Task: estimate the r2SCAN + SOC result for Fe$_{7}$Zn [I4/mmm].
Answer: magnetic hardness parameter κ 0.18 and net spin magnetization 2.24 T